First-principles data

InPd2Ga intermetallic (No. 63)
functional: DFT-r2SCAN
volume: 16 Å³ per atom

francium lithium iodide (FrLiI2) (No. 129)
functional: r2SCAN+rVV10
volume: 42 Å³ per atom